Mg₆Cd₂Zn₄Te₉S₃ in Pm by TM (remark: doubtful: it includes the strain energy of another functional's geometry) → ΔE_mix vs. R3m Mg₃CdZn₂S₆ and R3m Mg₃CdZn₂Te₆ 61.89 meV/atom